DFT results

compound	symmetry	functional	result
Li2PdP2O7	Imma	r²SCAN	max. phonon frequency 1237 cm⁻¹; highest long-wavelength LO phonon frequency ω_LO 1236 cm⁻¹; phonon band centre 496 cm⁻¹; first-moment Debye temperature 951 K; widest gap in the phonon density of states 140 cm⁻¹; ZPVE 92.2 meV/atom
Ra2LaMoO6	Fm-3m	PET-MAD-S 1.6 (machine-learned potential)	v_L (polycrystal) 5.013 km s⁻¹; transverse wave speed c_T in a polycrystalline solid 2.956 km s⁻¹; Debye temperature from elastic constants 383.5 K
SrAu3Al3	Pmmn	r²SCAN	magnetic moment 0.0 μB per atom
FeNi2Ga3	P4/mmm	r²SCAN	interband ε_2 at 0.5 eV 83; interband ε_2 at 0.75 eV 51; interband ε_2 at 1 eV 34; interband ε_2 at 1.25 eV 25; interband ε_2 at 1.5 eV 21; interband ε_2 at 2 eV 17